DFT results

Task: estimate the r2SCAN+rVV10 with HSE06 band edges result for the rhombohedral Ti8C5(0001)/hexagonal AlN(0001)B interface, coincidence cell 3 (remark: this method failed a lab check: a barrier's change between two metals on one substrate).
Answer: n-SBH 1.29 eV and p-SBH 4.35 eV

Q: What does r2SCAN+rVV10 with HSE06 band edges give for the NiSi2(111)–1L PdS2 interface (remark: the sheet didn't stay whole; this method failed a lab check: a barrier's change between two contacts, against spectra)?
A: The n-SBH is 0.805 eV and the p-SBH is 1.432 eV.

Q: What does r2SCAN with HSE06 band edges give for the Ni3Si–Si(100) interface, with segregated Sr (remark: this method failed its lab check)?
A: The n-SBH is 0.40 eV and the p-SBH is 0.72 eV.

Q: What does r2SCAN+rVV10 with HSE06 band edges give for the hexagonal Hf(10-10)/rhombohedral B6P(10-11) interface (remark: this method failed a lab check: a barrier's change between two metals on one substrate)?
A: The n-SBH is 0.866 eV and the p-SBH is 2.34 eV.

Task: estimate the r2SCAN with HSE06 band edges result for the Nb3Sn–O-terminated diamond(110) interface (remark: this method failed its lab check).
Answer: n-SBH 3.69 eV and p-SBH 1.61 eV

Task: estimate the r2SCAN+rVV10 with HSE06 band edges result for I4/mmm Y2BiO2(101) on C2/c Ta2O5(100) (remark: this method failed a lab check: a barrier's change between two metals on one substrate).
Answer: n-SBH 0.30 eV and p-SBH 4.39 eV

Task: estimate the r2SCAN with HSE06 band edges result for Fe on H-terminated diamond(001) (remark: this method failed its lab check).
Answer: n-SBH 4.94 eV and p-SBH 0.36 eV

Task: estimate the r2SCAN+rVV10 with HSE06 band edges result for the hexagonal TaSi2(0001)/cubic RbH(100) interface (remark: this method failed a lab check: a barrier's change between two metals on one substrate).
Answer: n-SBH 0.573 eV and p-SBH 3.33 eV

Task: estimate the r2SCAN+rVV10 with HSE06 band edges result for the AlB2-type YSi2(11-20)/orthorhombic Ag3PS4(100) interface (remark: this method failed a lab check: a barrier's change between two metals on one substrate).
Answer: n-SBH 0.367 eV and p-SBH 1.93 eV

Task: estimate the r2SCAN+rVV10 with HSE06 band edges result for Im-3m W(111) on Fd-3m Si(111), fit 2 (remark: this method failed a lab check: a barrier's change between two metals on one substrate).
Answer: n-SBH 0.216 eV and p-SBH 0.899 eV
In the lab, W on Si shows a Schottky barrier for electrons of 0.67 eV (n-type) and a Schottky barrier for holes of 0.45 eV (300 K).

Task: estimate the r2SCAN+rVV10 with HSE06 band edges result for the hexagonal YB2(11-20)/orthorhombic GeSe(100) interface (remark: this method failed a lab check: a barrier's change between two metals on one substrate).
Answer: n-SBH 0.642 eV and p-SBH 0.690 eV

Task: estimate the r2SCAN+rVV10 with HSE06 band edges result for the δ-NbN(100)/hexagonal GaN(10-10) interface (remark: this method failed a lab check: a barrier's change between two metals on one substrate).
Answer: n-SBH 1.30 eV and p-SBH 1.90 eV